CaPdCu$_4$ [F-43m] / DFT-r2SCAN / magnetic moment per atom: 0.00 μB per atom
trigonal CaI$_2$ (0001)/rock-salt MgO (100) / r2SCAN+rVV10 / W$_{sep}$: 0.232 J/m^2 / shortest interatomic distance across the interface: 3.43 Å / dipole potential step across the interface: 0.00706 eV
amorphous In46Ga28Zn20Zr6 oxide / r2SCAN+rVV10 (remark: a learned potential made the glass) / harmonic c$_V$ at 100 K: 0.188 J/g·K / harmonic c$_V$ at 150 K: 0.272 J/g·K / harmonic c$_V$ at 200 K: 0.336 J/g·K / harmonic c$_V$ at 250 K: 0.383 J/g·K / harmonic c$_V$ at 300 K: 0.416 J/g·K / harmonic c$_V$ at 400 K: 0.459 J/g·K
Y$_3$C$_4$ [P4/mnc] / DFT-r2SCAN / first-neighbor distance r(C–C): 1.30 Å / minimum yttrium–carbon bond distance d$_{min}$: 2.35 Å
Ir$_3$ZnIn$_2$ [P4/mmm] / DFT-r2SCAN / minimum iridium–zinc bond distance d$_{min}$: 2.65 Å / minimum iridium–indium bond distance d$_{min}$: 2.76 Å
Sc$_4$GeTe$_4$ [C2/m], conduction-band electrons / HSE06 + spin-orbit coupling / 600 K Seebeck coefficient when doped to 1e+18 carriers per cubic centimeter: -31 uV/K / 600 K Seebeck coefficient when doped to 1e+19 carriers per cubic centimeter: -33 uV/K / 600 K Seebeck coefficient when doped to 1e+20 carriers per cubic centimeter: -42 uV/K / 600 K Seebeck coefficient when doped to 1e+21 carriers per cubic centimeter: -44 uV/K
melilite-type Ba$_2$MgGe$_2$O$_7$ / DFT-r2SCAN / pressure coefficient dω/dp of the highest optical phonon: 9.2 cm-1/GPa / mode Grüneisen parameter of the highest-frequency phonon: 0.89 / minimum Grüneisen coefficient of vibrational modes with wavenumbers of at least 50 cm-1: 0.23 / K: 81 GPa
ZrNb2C2 [Immm], (100) surface, 6.4 Å film / HSEsol / work function Φ: 3.38 eV